Calculated properties

Within DFT-r2SCAN, Hf4N5Sc in I4/m, tetragonal is found to have a shear modulus of 179 GPa, a Young's modulus of 439 GPa, a Poisson ratio of 0.23, a density of 12 g/cm³, a hydrostatic bulk modulus of 270 GPa and a universal anisotropy index of 0.22.